Compound & Symmetry & Theory & Remark & Result \\
\hline
cubic Laves phase YCo$_2$ & - & vdW-DF2 & - & total magnetic moment 1.89 μB/formula unit \\
rock salt chromium nitride & - & MS2 & not the ground state & total spin moment per formula unit 2.77 μB \\
Lu3 Re5 Si1 & C2/m, No. 12 & DFT (r2SCAN) & - & net moment 0.00 μB/formula unit \\
Bi1 Rh2 Sb1 & Pmn2$_1$, No. 31 & r2SCAN+rVV10 & - & total magnetic moment 0.00 μB per formula unit \\
Al1 C2 N4 Na1 & R$\bar{3}$m, No. 166 & hybrid DFT (HSE06) & - & magnetic moment 0.00 μB/formula unit \\
NiSc2SiO6 & R-3 & TASK & another spin order may be lower & total spin moment 2.0 μB/formula unit \\
dicobalt germanide (Co$_2$Ge) & Pnma, No. 62 & hybrid DFT (HSE06) & - & net magnetic moment per formula unit 2.64 μB \\
As2 O10 Sr1 V2 & Fdd2, No. 43 & DFT (r2SCAN) & another spin order may be lower & magnetic moment 2.00 μB per formula unit \\